Heusler InTiCu2 was studied in r²SCAN, where its Tc (μ* = 0.10) equals 0.00 K and its Tc (μ* = 0.16) equals 0.00 K. Within PBEsol with spin–orbit coupling, Pt3NiLa2Si4 (space group P-4m2) is found to have a Tc (μ* = 0.10) of 4.7 K and a Tc (μ* = 0.16) of 2.5 K. Al3Au4 (space group I4/mmm) was studied in r²SCAN, where its Tc (μ* = 0.10) equals 0.00 K and its Tc (μ* = 0.16) equals 0.00 K.